DFT results

Mn1 Ta1 (001) surface (P4/nmm, No. 129); r²SCAN; work function φ: 3.83 eV
Ir3 Rh1 Si2 (111) surface (P-4m2, No. 115); r²SCAN; work function φ: 5.21 eV
Ag1 Pd2 Sn2 (10-10) surface (P-3m1, No. 164), 7.8 Å thick layer; LDA; work function φ: 4.75 eV
Pd1 Sr2 (010) surface (Pnma, No. 62); r²SCAN; work function φ: 2.48 eV
O3 Tb2 (0001) surface (P-3m1, No. 164), 11.5 Å thick layer; PBEsol; work function φ: 3.70 eV [experiment: O3 Tb2 (Ia-3): work function = 2.1 eV (apparent (Richardson) work function, thermionic emission)]
MgIn2N2 (R-3m), (0001) surface, ending in In over N; r²SCAN; work function φ: 4.62 eV
Ir1 La2 (10-10) surface (P-3m1, No. 164), 10.9 Å thick layer; r²SCAN; work function φ: 2.54 eV
HfNiGa (P-62m), (11-21) surface, ending in 2 Ni over 2 Hf; r²SCAN; work function φ: 4.17 eV
Al1 La4 Si3 (100) surface (Pmm2, No. 25), terminated by La2Si2 over La2AlSi; r²SCAN; work function φ: 2.69 eV
LaPdNiSb2 (P4/nmm), (100) surface, 9.1 Å film; r²SCAN+rVV10; work function φ: 4.13 eV
Ir1 Sb1 Sm1 (210) surface (Pnma, No. 62); r²SCAN+rVV10; work function φ: 3.70 eV
Pt1 Se3 Te1 V1 (Pm, No. 6), 2D form, layer count 1; r²SCAN (remark: doubtful); work function φ: 5.27 eV
Mo4 Ta3 Ti2 (110) surface (I4/mmm, No. 139); r²SCAN; work function φ: 4.70 eV
Ni3 Pd1 Si4 (010) surface (Pmm2, No. 25), terminated by a half layer of PdSi over NiSi; r²SCAN; work function φ: 4.76 eV
Ca1 Pd1 Sn1 (001) surface (Pnma, No. 62), terminated by Ca over Pd; r²SCAN; work function φ: 3.03 eV
Cr1 N4 Ti3 (11-20) surface (R-3m, No. 166), 7.4 Å thick layer; PBEsol (remark: doubtful); work function φ: 3.59 eV
N2 Sc1 Ti1 (10-14) surface (R-3m, No. 166), terminated by N2 Sc1 Ti1 over N2 Sc1 Ti1; r²SCAN; work function φ: 2.44 eV
Ge1 Zr1 (001) surface (Pnma, No. 62), terminated by Zr over Ge; r²SCAN; work function φ: 3.77 eV
Ga1 Ir2 Si1 Y1 (100) surface (P4/nmm, No. 129), 10.2 Å thick layer; HSE12s; work function φ: 4.14 eV
Ba3 Mg1 O1 (111) surface (Pm-3m, No. 221), terminated by Ba3Mg over O; r²SCAN+rVV10; work function φ: 2.82 eV
Al1 Pd1 Y4 Zn2 (10-10) surface (R-3m, No. 166), 5.7 Å thick layer; HSE06; work function φ: 3.18 eV
Cu3 La8 O16 (010) surface (P1, No. 1), terminated by 2 O over La; r²SCAN; work function φ: 4.41 eV
Al3 Ni1 Ru2 (110) surface (P4/mmm, No. 123), 6.3 Å thick layer; MGGAC; work function φ: 4.90 eV
B3 La1 Mn1 Si1 (114) surface (I4/mmm, No. 139); r²SCAN; work function φ: 3.80 eV